Simulation summary

Q: What does r²SCAN give for BeCoSi (I4mm, No. 107)?
A: The enthalpy of formation is -0.33 eV atom⁻¹.

Q: What does r²SCAN give for LaNi4F12 (Im-3)?
A: The largest atomic magnetic moment is 1.79 Bohr magnetons, the μ_0M_s is 0.00 T, the magnitude of the spin polarization at the Fermi level is 0.0 % and the energy of the lowest non-ferromagnetic order relative to the ferromagnetic state is -12 meV per magnetic atom.

Task: estimate the PBEsol result for IrTaBa2Se6 (P-3m1, No. 164).
Answer: ρ 7.37 g/cm3

Task: estimate the r²SCAN+rVV10 result for In2BeTe4 (I-42m, No. 121).
Answer: maximum eigenvalue of the hole effective-mass tensor 0.55 mₑ, energy separation between the highest and second-highest valence bands at the VBM k-point 0.00 eV, smallest splitting between the lowest and next conduction bands near the conduction band minimum 1.26 eV and smallest separation ΔE_min to the next band for near-edge hole states 0.00 eV

Q: What does rev-vdW-DF2 give for thallium(I) fluoride (Fm-3m, No. 225)?
A: The ρ is 8.44 g/cm3.
When TlF (orthorhombic, Pbcm) is measured, the density is 8.36 g/cm³.

Task: estimate the r²SCAN result for barium zinc oxysulfide (Cmcm, No. 63).
Answer: ρ 5.33 g/cm3, energy above the lowest-energy combination of other phases -22 meV per atom and atomization energy per atom 4.38 eV atom⁻¹

Q: What does r²SCAN give for hexagonal Laves phase Co3Mn2Ge?
A: The enthalpy of formation is -0.17 eV atom⁻¹.

Q: What does LDA give for 211 MAX phase AlTi2C (+3% biaxial strain in the (0001) plane)?
A: The density of electronic states g(E) within roughly 0.2 eV on either side of the Fermi level is 0.330 states/eV per atom.

Task: estimate the r²SCAN result for pyrochlore Ru2Sm2O7.
Answer: ρ 7.49 g/cm3 and energy above the lowest-energy combination of other phases -10 meV per atom

Task: estimate the r²SCAN+rVV10 result for RhAgCs2Cl6 (Fm-3m, No. 225).
Answer: maximum eigenvalue of the hole effective-mass tensor 4.92 mₑ, energy separation between the highest and second-highest valence bands at the VBM k-point 0.00 eV, smallest splitting between the lowest and next conduction bands near the conduction band minimum 1.66 eV, smallest separation ΔE_min to the next band for near-edge hole states 0.00 eV, largest effective mass of either carrier type along any direction 4.92 mₑ and max(m*_DOS,e, m*_DOS,h) 15.48 mₑ

Q: What does r²SCAN give for TiHfMgO5 (C2/m, No. 12) (remark: doubtful)?
A: The directionally averaged hole effective mass (harmonic mean) is 1.070 mₑ.

Task: estimate the r²SCAN+rVV10 result for In2HSe3I (Cm, No. 8).
Answer: atomization energy per atom 2.92 eV atom⁻¹

Q: What does r²SCAN+rVV10 give for Cu3LiSe3 (R-3, No. 148)?
A: The volume per atom is 18.0 A^3/atom.

Q: What does r²SCAN+U give for FeBeCl5 (C2/c, No. 15)?
A: The volume per atom is 22.8 A^3/atom.

Q: What does r²SCAN give for BaNiO2 (Cmcm)?
A: The ρ is 6.04 g/cm3, the energy above the lowest-energy combination of other phases is -80 meV per atom and the atomization energy per atom is 5.16 eV atom⁻¹.

Task: estimate the r²SCAN result for Zn2SO (P-4m2) (remark: doubtful: the cell and its end members may not have kept one structure).
Answer: E_mix (ref. ZnS and ZnO, both F-43m) 104.0 meV per atom